DFT results

Formula; Space group; Functional; Remark; Result
CrAu5; Pmmm; hybrid DFT (HSE06); -; "cell volume V 103.9 Å³; number of formula units Z 1"
Sn2VO6; Pbcn; r²SCAN+U+rVV10; -; "volume of the conventional unit cell 398.2 Å³; number of atoms in the cell 36"
Ta3W2Pt5; P4/mmm; PBE+rVV10L; -; cell volume (10 atoms) 159.5 Å³
W2TiS6; P-6m2; GFN1-xTB (tight binding); doubtful: it relaxed to a cell whose proportions differ from the given one's by over 8%; "volume of the conventional unit cell 155.4 Å³; number of formula units Z 1"